Calculated properties

## amorphous 63HfO$_2$·37ZrO$_2$
DFT-r2SCAN results
remark: a learned potential made the glass
zero-frequency dielectric constant: 20.374

## Bi2TeO6 [P21/c], Cl on O's site, site 4e at 0.26 0.78 0.1, in equilibrium with the phases into which the crystal would decompose
r2SCAN with HSE06 band edges results
charge-state +1 formation energy (E$_F$ at the VB maximum): -0.08 eV
charge-state 0 formation energy (E$_F$ at the VB maximum): 3.09 eV
charge-state -1 formation energy (E$_F$ at the VB maximum): 5.88 eV

## La$_3$Cu$_2$Ge$_3$ [Cmcm, orthorhombic]
DFT-r2SCAN results
free-carrier plasma frequency: 1.99 eV
root-mean-square Fermi velocity: 2.07 ×10⁵ m/s
ρ$_0$ × λ: 28.2 ×10⁻¹⁶ Ω m²
minimum plasma energy ħω_p: 1.39 eV
ω$_p$,max: 2.50 eV
ρλ product along the best axis: 18.7 ×10⁻¹⁶ Ω m²

## Cu2NiO4 [C2/c]
r2SCAN+U results
ratio of bulk to shear moduli (K/G): 2.28
speed of sound (longitudinal): 6.20 km s⁻¹
transverse speed of sound: 3.26 km s⁻¹
average sound velocity: 3.65 km s⁻¹
Debye temp.: 509 K
lower limit of lattice thermal conductivity: 1.6 W/m·K

## VRu$_2$Pd [P4/mmm, tetragonal]
DFT-r2SCAN results
E$_{form}$: -0.11 eV per atom

## Mg$_3$Zr$_2$TiN$_6$ [C2/m, monoclinic]
r2SCAN + spin-orbit coupling results
remark: The undoped crystal's own electrons and holes change the coefficient by 10 μV/K or more up to 10¹⁸ per cm³ at 900 K, and the second set's often at heavier doping and lower temperature too. Those values hang on the gap, and on giving electrons and holes the same relaxation time. r2SCAN usually makes a gap too narrow. HSE06 gives these bands a gap of 1.72 eV
intrinsic Seebeck coefficient along the direction of highest electrical conductivity at 600 K: -405 μV/K
intrinsic Seebeck coefficient along the direction of highest electrical conductivity at 900 K: -278 μV/K
undoped Seebeck coefficient along the second-best conducting direction at 600 K: -291 μV/K
undoped Seebeck coefficient along the second-best conducting direction at 900 K: -208 μV/K
S (undoped, third-best conducting axis, 600 K): -176 μV/K
S (undoped, third-best conducting axis, 900 K): -131 μV/K

## EuSn$_3$ [Pm-3m, cubic], (111) surface, terminated by EuSn$_3$ over EuSn$_3$
DFT-r2SCAN results
azimuthally averaged tensile surface stress: 0.5 N/m

## ScPt$_2$Zn [I4/mmm, tetragonal]
DFT-r2SCAN results
lattice parameter along the a axis: 4.103 Å
c: 7.427 Å

## VMnCoIr [Pmmm]
DFT-r2SCAN results
remark: metallic, and in good metals electrons carry most of the heat
ratio of bulk to shear moduli (K/G): 2.08
speed of sound (longitudinal): 5.63 km s⁻¹
transverse speed of sound: 3.05 km s⁻¹
average sound velocity: 3.40 km s⁻¹
Debye temp.: 430 K
lower limit of lattice thermal conductivity: 1.2 W/m·K

## Y$_4$Mg$_3$Ir$_2$ [P2/m, monoclinic], (20-1) surface
DFT-r2SCAN results
surface energy per unit area: 0.84 J/m²

## Ba2BeO3 [Cmce]
DFT-r2SCAN results
hull distance: 52 meV per atom
E$_{coh}$ per atom: 5.56 eV per atom
density: 5.89 g/cm^3

## Ta$_6$Nb [R-3, rhombohedral]
DFT-r2SCAN results
remark: without LO-TO splitting
highest optical phonon frequency at Γ: 166 cm^-1

## yttrium orthoscandate [R-3, rhombohedral]
r2SCAN shifted to the HSE06 gap results
long-wavelength limit of the optical refractive index n$_∞$: 1.95
optical permittivity ε$_{opt}$: 3.80
refractive index at 589 nm: 1.98
long-wavelength birefringence: 0.053
optical anisotropy Δn (589 nm): 0.056
ν$_d$: 43

## SrCuAlSe3 [P21/m]
DFT-r2SCAN results
B$_0$: 55 GPa

## Mo2Si3 [I4/mmm]
DFT-PBEsol results
E$_{form}$: -0.40 eV per atom

## pyrochlore lead pyroantimonate
DFT-r2SCAN results
R(450 nm): 16 %
R(550 nm): 17 %
R(633 nm): 15 %
R(650 nm): 14 %

## thorium(IV) carbide [P6$_3$/mmc, hexagonal]
DFT-r2SCAN results
E$_{form}$: -0.37 eV per atom
expt.: ThC (Fm-3m): formation enthalpy = -29.6 kcal/mol, or -0.642 eV/atom (298.15 K, combustion calorimetry)

## NbCrCo [Amm2, orthorhombic]
DFT-r2SCAN results
logarithmic volume derivative of the magnetic moment: 3.36
incompressibility K: 200 GPa

## Ti6Pd5Au [Cmmm]
DFT-r2SCAN results
mean Bader charge on titanium atoms: 1.26 e
mean Bader charge on palladium atoms: -1.22 e
mean Bader charge on gold atoms: -1.47 e

## La$_3$Ni$_2$In$_3$ [C2/m, monoclinic]
DFT-r2SCAN results
volume: 25.0 Å³/atom

## V(100) (Im-3m)/TaN(10-10) (P-6m2)
r2SCAN+rVV10 results
ideal work of separation (W$_{sep}$): 4.88 J/m²
shortest film–substrate distance: 1.90 Å
contact potential difference V$_{CPD}$: -1.40 eV

## Sc$_4$YAl$_3$N$_8$ [R3m, rhombohedral]
DFT-PBEsol results
lowest zone-center optical phonon frequency (negative if imaginary): 74.86 cm^-1
directionally averaged lattice thermal conductivity κ$_L$ at 300 K: 9.163 W/m·K
lattice contribution to the thermal conductivity normal to the c axis at 300 K: 9.638 W/m·K
c-axis κ$_{lat}$ at 300 K: 8.214 W/m·K
Tr(κ$_L$)/3 at 300 K with zero isotopic mass variance: 9.165 W/m·K

## Fm-3m BaO(100) on P21/m PbTi3O7(001)
r2SCAN+rVV10 with HSE06 band edges results
barrier height for holes going from BaO to PbTi$_3$O$_7$: 0.312 eV
barrier height for electrons going from PbTi$_3$O$_7$ to BaO: 0.252 eV

## Rb$_2$Ge$_3$Br$_8$ [C2/m, monoclinic]
r2SCAN+rVV10 results
DOS effective mass m$_d$* of the conduction band: 0.72 m₀
effective density of states at the conduction band edge at 300 K: 1.5e+19 cm⁻³
E$_{CB2}$ − E$_{CB1}$: 0.75 eV
effective mass of holes: 4.8 m₀
hole DOS effective mass: 9.1 m₀
VB effective density of states at 300 K: 6.9e+20 cm⁻³